{"formula": "rhombohedral GaLuO3", "sg": "R3c", "xc": "MACE-MPA-0 (machine-learned potential)", "unit cell volume (hexagonal axes) [Å³]": 347.4, "number of formula units Z": 6, "volume per atom [Å³]": 11.58}